vanadium ruthenium germanide V5RuGe2 (P-4m2, no. 115) | r²SCAN | unit-cell volume 105.4 Å³ | number of formula units Z 1
bismuth indium aluminum selenide Bi2InAlSe5 (R3m, no. 160) | optB86b-vdW | unit-cell volume (hexagonal axes) 757.4 Å³ | number of formula units Z 3